Within PET-OMat-S (machine-learned potential), ordered W0.4Mo0.6 (space group R-3m, rhombohedral) is found to have a lowest optical phonon at the zone centre (negative if imaginary) of 153.9 cm⁻¹.
Within PBEsol, Sc2MoAl2Ga (space group C2/m) (+5.4% shear strain between [010] and [100]) is found to have a lowest optical phonon at the zone centre (negative if imaginary) of 121.3 cm⁻¹.